{"compound": "In3SeF7", "space_group": "P3m1", "system": "sheet, 2 layers", "method": "HSE06+D3", "cleaving energy [J m⁻²]": 0.1}
{"compound": "CdAlSbSe", "space_group": "R3m, rhombohedral", "system": "with the lattice vectors of CdAlSbS", "method": "DFT (PBEsol)", "remark": "doubtful", "average ε_∞": 9.405, "zero-frequency electronic refractive index (directional average)": 3.067}
{"compound": "Ba3Ga4O9", "space_group": "P-1", "system": "(010) surface, ending in O over 2 Ga, from the bulk band edges", "method": "r2SCAN meta-GGA", "surface electron affinity [eV]": 2.4}
{"compound": "NH4VO2(SO4)·3H2O", "space_group": "P21, monoclinic", "method": "r²SCAN+rVV10", "V_zz(N) [×10²¹ V/m²]": 0.47, "EFG asymmetry parameter η at the N site": 0.28, "N quadrupolar coupling constant C_Q (absolute value) [MHz]": 0.234, "position of the highest-frequency peak in the nitrogen NQR spectrum [MHz]": 0.192, "V_zz(V) [×10²¹ V/m²]": -7.38, "EFG asymmetry parameter η at the V site": 0.86}
{"compound": "ordered Hf0.5Zr0.5Ga3", "space_group": "P4/mmm, tetragonal", "system": "V(Ga)^0 (next to 8 Ga, 2 Hf and 2 Zr), periodic cell with 32 atoms", "method": "HSE12s", "N(E) within ~0.4 eV of E_F [states/eV per atom]": 0.321}
{"compound": "Au3InSb2", "space_group": "I4/mmm, tetragonal", "system": "applied [100]–[001] shear of +3.6%", "method": "r²SCAN+D4", "N(E) within ~0.2 eV of E_F [states/eV per atom]": 0.392}
{"compound": "CoPt2", "space_group": "Immm, orthorhombic", "method": "MACE-MPA-0 (machine-learned potential)", "lowest q = 0 optical phonon frequency ν_opt (minus sign if imaginary) [cm^-1]": 91.76}
{"compound": "3R-MoSe2", "space_group": "R3m, rhombohedral", "system": "V(Mo), growth conditions giving the lowest defect formation energy", "method": "r²SCAN+rVV10 with HSE06 band edges", "defect formation energy E^f for a mid-gap Fermi level [eV]": 3.40}
{"compound": "AlSb (100) (F-43m) grown on CuAlTe2 (001) (I-42d), fit 4", "method": "r²SCAN+rVV10 with HSE06 band edges", "remark": "not checked against measurements", "VBM of AlSb relative to CuAlTe2 [eV]": -0.05, "CBM of AlSb relative to CuAlTe2 [eV]": -0.61}
{"compound": "AgInGeSe4", "space_group": "I-4, tetragonal", "method": "HSE06 hybrid DFT", "calculated VBM–CBM gap [eV]": 1.9, "measured": "AgInGeSe4 (tetragonal): band gap 1.58 eV"}
{"compound": "YNb2Mn9", "space_group": "C2/m, monoclinic", "method": "r2SCAN meta-GGA", "relative change in magnetic moment per unit volumetric strain, (dM/M)/(dV/V)": 1.21, "bulk modulus [GPa]": 80.8}
{"compound": "Rb2Ce2USe6", "space_group": "C2/m, monoclinic", "method": "r²SCAN+rVV10 shifted to the HSE06 gap", "calculated offset of the absorption onset above the band gap [eV]": 0.16, "α_dir(589 nm) [per μm]": 0.00, "maximum theoretical PV efficiency for a 0.5-micrometer-thick absorber (direct absorption only) [%]": 5.8}
{"compound": "InGa7N8", "space_group": "Cm", "method": "r²SCANh", "calculated electronic band gap E_g with SOC included [eV]": 2.62, "theoretical density [g/cm^3]": 6.30, "energy relative to competing phases [meV atom⁻¹]": 30}
{"compound": "ferruccite (NaBF4)", "method": "DFT (PBEsol)", "lowest q = 0 optical phonon frequency ν_opt (minus sign if imaginary) [cm^-1]": 41.89}
{"compound": "ErIrSi", "space_group": "Pnma", "method": "r2SCAN meta-GGA", "elastic stiffness C11 [GPa]": 270, "elastic stiffness C12 [GPa]": 83.7, "elastic stiffness C13 [GPa]": 126, "elastic stiffness C22 [GPa]": 277, "elastic stiffness C23 [GPa]": 134, "elastic stiffness C33 [GPa]": 223}
{"compound": "NbMoGaC", "space_group": "P-3m1, trigonal", "method": "r2SCAN meta-GGA", "mean Bader charge on niobium atoms [e]": 1.27, "mean Bader charge on molybdenum atoms [e]": 0.85, "mean Bader charge on gallium atoms [e]": -0.46, "mean Bader charge on carbon atoms [e]": -1.66}
{"compound": "C12H14N4", "space_group": "P-1, triclinic", "method": "r²SCAN+rVV10", "mean Bader charge on carbon atoms [e]": 0.30, "mean Bader charge on hydrogen atoms [e]": 0.10, "mean Bader charge on nitrogen atoms [e]": -1.24}
{"compound": "AcRuGeN", "space_group": "P4/nmm", "method": "HSE06 hybrid DFT", "calculated electronic band gap E_g with SOC included [eV]": 0.00}
{"compound": "ordered Mg0.5Zn0.5Se", "space_group": "P3m1, trigonal", "system": "-3% uniaxial deformation along [0001]", "method": "B1WC", "calculated E_g (direct) [eV]": 2.513}
{"compound": "BaSc2O4", "space_group": "C2/c", "method": "r2SCAN meta-GGA", "ΔH_f [eV per atom]": -3.6}
{"compound": "Ag2AuAsSe4", "space_group": "I-4", "method": "r²SCAN+rVV10", "per-atom electron population of the occupied Ag(4d) states": 9.8, "DOS-weighted average of E − E_F over occupied Ag 4d states [eV]": -3.82, "per-atom electron population of the occupied Au(5d) states": 9.6, "DOS-weighted average of E − E_F over occupied Au 5d states [eV]": -3.68, "per-atom electron population of the occupied As(4s) states": 1.6, "DOS-weighted average of E − E_F over occupied As 4s states [eV]": -12.74}
{"compound": "Zn4BeO5", "space_group": "P21", "method": "r2SCAN meta-GGA", "ΔH_f [eV per atom]": -1.9}
{"compound": "Li2AgVCl6", "space_group": "R3, rhombohedral", "method": "r²SCAN+U", "net magnetic moment μ [Bohr magnetons per atom]": 0.2}
{"compound": "KLi2LaBr6", "space_group": "R3, rhombohedral", "method": "r²SCAN+rVV10 shifted to the HSE06 gap", "n(E ⊥ c) at 589 nm": 1.81, "refractive index along the c axis at 589 nm": 1.79}